crystal; space group; functional; remark; magnetic moment per formula unit [μB]
monoclinic SrPt4As6; C2/c, monoclinic; DFT (r2SCAN); -; 0.00
orthorhombic RuIr2VO8; Cmm2, orthorhombic; DFT (PBE); another spin order may be lower; 0.66
orthorhombic EuAg2SnSe4; I222, orthorhombic; r2SCAN+rVV10; -; 0.00
MoSeBr; F-43m; HSE06+D3; -; 0.00
trigonal InCdTiCl6; P312, trigonal; vdW-DF-C09; another spin order may be lower; 1.00
FeCo2PtN; P4/mmm; DFT (r2SCAN); -; 6.60
Li2PdBr4; Cmce; r2SCAN+rVV10; -; 0.00
wurtzite lithium fluoride; -; hybrid DFT (HSE06); -; 0.00
Mg5Sc2O8; I4/mmm; DFT (r2SCAN); -; 0.00
NiRuP; P-62m; DFT (r2SCAN); the magnetic order is undecided; 0.00
tetragonal Mn2Fe3Pt2Ni3; P4/mmm, tetragonal; DFT (LDA); "doubtful; another spin order may be lower"; 3.55
triclinic NaFeCrF6; P1, triclinic; DFT (r2SCAN); -; 4.33
BaNi5Ge3; Cmcm; DFT (r2SCAN); -; 0.00
Fe5PdSb4; Cm; DFT (r2SCAN); the magnetic order is undecided; 13.35
rhombohedral NBBF; R32, rhombohedral; DFT (r2SCAN); -; 0.00
rhombohedral Tl2Pb(SeO4)2; R-3m, rhombohedral; r2SCAN+rVV10; -; 0.00
cubic TaBe2; Fd-3m, cubic; DFT (r2SCAN); -; 0.00
rhombohedral cesium hexafluorophosphate; R-3, rhombohedral; r2SCAN+rVV10; -; 0.00
monoclinic GdCuHg6Cd8Te8Se8; Pm, monoclinic; r2SCAN+rVV10; the magnetic order is undecided; 7.00
LiNbWO6; P-421m; r2SCAN+D4; -; 0.00
La4O5Te; P-3m1; hybrid DFT (HSE06); -; 0.00
hexagonal IrRh2Co9; P-62m, hexagonal; DFT (r2SCAN); another spin order may be lower; 18.33
SrBi2Nb2O9; Cmc21; DFT (r2SCAN); -; 0.00
cubic Mn8CN; Fm-3m, cubic; DFT (r2SCAN); "doubtful: the result may owe much to the strain of another method's geometry; another spin order may be lower"; 22.43